Q: What does DFT (r2SCAN) give for CuSnF6 [C2/c]?
A: The effective density of valence states at 300 K is 2.9e+20 per cm³, the distance to the next valence band of its spin is 0.00 eV and the distance to the valence top of the other spin is 0.83 eV.

Q: What does r²SCAN+U give for Sr16MnV7O32 [C2/m]?
A: The shear modulus is 70 GPa and the Young's modulus is 180 GPa.